Computed values

[DFT-r2SCAN] Ir4Ba3Si16 [I4/mmm, no. 139]: spectral width of the indefinite-permittivity range = 0.00 eV, average interband ε₂ between 800 and 2500 nm = 46
[DFT-r2SCAN] PtRh5Y6 [Cmmm, no. 65]: spectral width of the indefinite-permittivity range = 0.00 eV, average interband ε₂ between 800 and 2500 nm = 34
[DFT-r2SCAN] YCu3Ga4 [P4/mmm]: spectral width of the indefinite-permittivity range = 0.00 eV, average interband ε₂ between 800 and 2500 nm = 32
[DFT-r2SCAN] Sr3Au4Al7 [C2/m]: spectral width of the indefinite-permittivity range = 0.00 eV, average interband ε₂ between 800 and 2500 nm = 52
[DFT-r2SCAN] SnZr3S [Pnma, no. 62]: spectral width of the indefinite-permittivity range = 0.00 eV, average interband ε₂ between 800 and 2500 nm = 41
[DFT-r2SCAN] AuNb4C3 [P63/mmc, no. 194]: spectral width of the indefinite-permittivity range = 0.00 eV, average interband ε₂ between 800 and 2500 nm = 42
[DFT-r2SCAN] MgGa [P4/mmm]: spectral width of the indefinite-permittivity range = 0.15 eV, average interband ε₂ between 800 and 2500 nm = 19
[DFT-r2SCAN] AuPtSr2 [Amm2, no. 38]: spectral width of the indefinite-permittivity range = 0.00 eV, average interband ε₂ between 800 and 2500 nm = 6.7